Calculated properties

At the r2SCAN level, MgCo4Sn6 (I-42m) shows a Co 3d partial density of states at the Fermi level per eV per Co atom of 0.78, a Sn 5s partial density of states at the Fermi level per eV per Sn atom of 0.031 and a Sn 5p partial density of states at the Fermi level per eV per Sn atom of 0.18.